Cu2HgGeSe2S2 (space group C2), at 300 K
functional: r²SCAN
κL: 1.4 W/(m·K)
lattice thermal conductivity κ_pure of isotopically pure material: 1.4 W/(m·K)
lattice thermal conductivity at a crystallite size of 100 nm: 0.88 W/(m·K)
thermal diffusivity α (lattice only): 0.80 mm²/s
isochoric heat capacity per unit volume: 1.80 MJ/(m³ K)
heat-capacity-weighted phonon–phonon linewidth in per cent of frequency: 4.2

ZrSiTe (space group P4/nmm), (001) surface, ending in Te over Zr
functional: r2SCAN+rVV10
energy per unit area to cleave the crystal: 30.1 meV Å⁻²
isotropic surface stress f (tensile positive): 0.4 N/m

Na2CeNpS4 (space group P2/m)
functional: r²SCAN
nearest-neighbour bond length d(Np–S): 2.83 Å
nearest-neighbour bond length d(Ce–S): 2.86 Å
nearest-neighbour bond length d(Na–S): 2.95 Å

Sr2CaPtO6 (space group No. 14)
functional: HSE06
optical dielectric constant: 7.28
optical index n: 2.70
birefringence δ: 0.162
reflectance R (hν < Eg): 0.211
electronic polarizability: 22.3 Å³ per formula unit

Cd5Te4Se (space group P3m1)
functional: r2SCAN+rVV10
m*e along the lightest axis: 0.13 m0
effective electron mass mn* in the direction of largest mass: 0.18 m0
splitting between the lowest and next conduction bands at the conduction band minimum: 0.66 eV
smallest vertical gap to the next band up among states near the conduction band edge: 0.47 eV
splitting between the spin-up and spin-down conduction band minima: 0.00 eV
hole effective mass in the lightest direction: 0.63 m0

TiNiP (space group No. 62)
functional: r²SCAN
K0: 205 GPa

ZnBeS2 (space group Pna21), holes
functional: r2SCAN with spin–orbit coupling
Seebeck coefficient (1e+18 cm⁻³ doping, 300 K): 543 μV/K
Seebeck coefficient (1e+19 cm⁻³ doping, 300 K): 349 μV/K
Seebeck coefficient (1e+20 cm⁻³ doping, 300 K): 174 μV/K
Seebeck coefficient (1e+21 cm⁻³ doping, 300 K): 62 μV/K

LiI(100)/Y6WO12(11-20) stack
functional: r2SCAN+rVV10 with HSE06 band edges
valence band offset ΔEv (positive if lower in Y6WO12): 0.221 eV
conduction band offset ΔEc (positive if lower in Y6WO12): 0.768 eV

ZrMoN2 (space group No. 62)
functional: r²SCAN
formation energy: -1.29 eV per atom

WSi2C3 (space group No. 186)
functional: LDA
mean density of states in a window of roughly ±0.4 eV centred on EF: 0.278 states/eV per atom

Sc2HfWO (space group No. 123)
functional: r²SCAN
remark: doubtful
cell parameter along the c axis: 4.522 Å

IrZn13 (space group No. 12)
functional: r²SCAN
5d-projected electron count per Ir site in the occupied bands: 8.6
occupied Ir 5d band center relative to the Fermi level: -3.36 eV
3d-projected electron count per Zn site in the occupied bands: 10
occupied Zn 3d band center relative to the Fermi level: -7.98 eV